## cubic Heusler GeMn3 [Fm-3m]
r²SCAN results
remark: doubtful
cell volume: 206.9 Å³
number of formula units Z: 4
volume per atom: 12.93 Å³

## InS8Ti5 [C2/m]
r²SCAN results
conventional cell volume (28 atoms): 526.1 Å³
volume per atom: 18.79 Å³

## chalcopyrite AgGaSe2
r²SCAN results
volume of the conventional unit cell (16 atoms): 397.7 Å³

## B2NP [Cm]
PBEsol+D3(BJ) results
cell volume V (8 atoms): 75.57 Å³